Calculated properties

Within rev-vdW-DF2, the niobium molybdenum rhenium sulfide NbMo2ReS8 (P3m1) is found to have a volume of the conventional unit cell (12 atoms) of 216.8 Å³.
Within GGA-PBEsol, the Ir-Co compound IrCo4 (I4/m) is found to have a conventional cell volume (Z = 2) of 110.2 Å³.
Within MACE-MPA-0 (machine-learned potential), B2 FeSi is found to have a cell volume V (2 atoms) of 20.33 Å³.
the Zr-Tl compound Zr2Tl (I4/mmm) was studied in HSE, where its unit cell volume equals 137.7 Å³, its number of formula units Z equals 2 and its volume per atom equals 22.96 Å³.